First-principles data

formula & space group & theory & unit-cell volume [Å³] & number of formula units Z \\
\hline
GaScIn2N4 & Cmmm & MACE-MPA-0 (machine-learned potential) & 189.6 & 2 \\